r2SCAN+rVV10 predicts that a (10-1)-oriented surface of BiS6Sb3 (space group P21/m) (terminated by S over Sb and S, from the bulk band edges) has an E_vac − E_CBM of 4.63 eV.
DFT (r2SCAN) predicts that a (010)-oriented surface of HLiNd2O3 (space group Immm) (3.6 Å film) has an E_vac − E_CBM of 2.35 eV.
hybrid DFT (HSE06) predicts that a (011)-oriented surface of Al2Se2SrTe2 (space group Cccm) (terminated by TeSe over SrAl2, from the bulk band edges) has an E_vac − E_CBM of 3.27 eV.
hybrid DFT (HSE06) predicts that a (110)-oriented surface of half-Heusler PtSnZr (terminated by PtSnZr over PtSnZr, from the bulk band edges) has an E_vac − E_CBM of 3.36 eV.
hybrid DFT (HSE06) gives a (130)-oriented surface of CuKNd2S4 (space group Cmcm) (terminated by half a plane of Cu over K, from the bulk band edges) (remark: 4f levels left out) an E_vac − E_CBM of 3.09 eV.
r2SCAN+rVV10 predicts that the (100) surface of Zn4Te3Se (space group P-43m) (ending in half a plane of Zn over 2 Te, from the bulk band edges) has an E_vac − E_CBM of 3.62 eV.
hybrid DFT (HSE06) gives a (101)-oriented surface of AgBa2O6Te (space group I4/m) (terminated by Ag over O, from the bulk band edges) an E_vac − E_CBM of 3.42 eV.
hybrid DFT (HSE06) predicts that a (110)-oriented surface of Ag2SnTe3 (space group Cmc21) (6.7 Å film) has an E_vac − E_CBM of 4.09 eV.
r2SCAN+rVV10 predicts that a (010)-oriented surface of Mg2O4Zr (space group C2/m) (5.0 Å film) has an E_vac − E_CBM of 2.96 eV.
hybrid DFT (HSE06) gives a (0001)-oriented surface of hexagonal gadolinium trihydride (space group P-3c1) (terminated by 3 H over H, from the bulk band edges) an E_vac − E_CBM of 4.29 eV.
TASK predicts that a (010)-oriented surface of InScSe3Zn (space group P21/m) (3.9 Å film) has an E_vac − E_CBM of 2.97 eV.
hybrid DFT (HSE06) gives a (010)-oriented surface of BiO6VZn2 (space group P-1) (terminated by ZnO over O, from the bulk band edges) an E_vac − E_CBM of 3.25 eV.
HISS predicts that a (010)-oriented surface of AcBr2I (space group Cmcm) (12.2 Å film) has an E_vac − E_CBM of 3.22 eV.
DFT (r2SCAN) gives a (131)-oriented surface of CaMg5Se6 (space group C2/m) (terminated by CaMg5Se5 over Se, from the bulk band edges) an E_vac − E_CBM of 2.36 eV.
hybrid DFT (HSE06) predicts that a (116)-oriented surface of Cu2NbNdO8Sr2 (space group I4/mcm) (terminated by half a plane of O over 2 O, from the bulk band edges) (remark: 4f levels left out) has an E_vac − E_CBM of 3.88 eV.
hybrid DFT (HSE06) gives a (101)-oriented surface of InNi2SbZr2 (space group I-42d) (terminated by half a plane of Ni over ZrSb, from the bulk band edges) an E_vac − E_CBM of 3.71 eV.
DFT (r2SCAN) gives a (001)-oriented surface of KNO2 (potassium nitrite) (space group P21/c) (13.4 Å film) an E_vac − E_CBM of 2.58 eV.
DFT (r2SCAN) predicts that a (010)-oriented surface of HfO6PtSr2 (space group P21/c) (terminated by 2 O over Sr2PtHfO2, from the bulk band edges) has an E_vac − E_CBM of 3.40 eV.
DFT (r2SCAN) predicts that the (011) surface of PdU2S4 (space group Fdd2) (ending in S over S and U, from the bulk band edges) has an E_vac − E_CBM of 4.85 eV.
hybrid DFT (HSE06) gives a (10-17)-oriented surface of As2STe2 (space group R-3m) (terminated by Te over As, from the bulk band edges) an E_vac − E_CBM of 4.33 eV.
r2SCAN+rVV10 predicts that the (001) surface of BiCuSe2 (space group Pnma) (ending in Se over Cu, from the bulk band edges) has an E_vac − E_CBM of 4.69 eV.
hybrid DFT (HSE06) gives a (100)-oriented surface of defect chalcopyrite zinc thiogallate (terminated by half a plane of S over ZnGa2, from the bulk band edges) an E_vac − E_CBM of 4.27 eV.
r2SCAN+rVV10 gives a (001)-oriented surface of Cs2I5Li3 (space group C2/m) (terminated by half a plane of Li over I, from the bulk band edges) an E_vac − E_CBM of 1.85 eV.
DFT (r2SCAN) gives a (10-14)-oriented surface of KO2Y (space group R-3m) (terminated by O over KY, from the bulk band edges) an E_vac − E_CBM of -0.21 eV.